First-principles data

* Cs2KLuF6 in Fm-3m: r2SCAN meta-GGA cell volume V 821.2 Å³, number of formula units Z 4, volume per atom 20.53 Å³
* monoclinic CoPd<sub>3</sub>Ge<sub>2</sub>Si<sub>2</sub> in Pm, #6: GGA-PBEsol conventional cell volume 115.1 Å³, number of atoms in the cell 8
* orthorhombic La<sub>3</sub>Pb<sub>5</sub> in Cmcm, #63: r2SCAN meta-GGA unit cell volume 1001 Å³, number of atoms in the cell 32
* orthorhombic Eu<sub>2</sub>Mg<sub>4</sub>AgAu in Amm2, #38: PET-OMat-S (machine-learned potential) unit cell volume 405.9 Å³, number of formula units Z 2, volume per atom 25.37 Å³
* orthorhombic CaMg<sub>2</sub>CdO<sub>4</sub> in Cmmm, #65: GGA-PBEsol unit-cell volume 185.4 Å³, number of atoms in the cell 16
* orthorhombic BaSrTi<sub>2</sub>O<sub>6</sub> in Amm2, #38: GGA-PBE cell volume 258.7 Å³, number of atoms in the cell 20, volume per atom 12.93 Å³
* monoclinic Zr<sub>4</sub>RuSi<sub>4</sub> in C2/m, #12: PET-OMat-S (machine-learned potential) unit cell volume 310.8 Å³, number of atoms in the cell 18
* hexagonal RbAgSe in P6<sub>3</sub>/mmc, #194: GGA-PBEsol conventional cell volume 172.7 Å³, number of formula units Z 2, volume per atom 28.79 Å³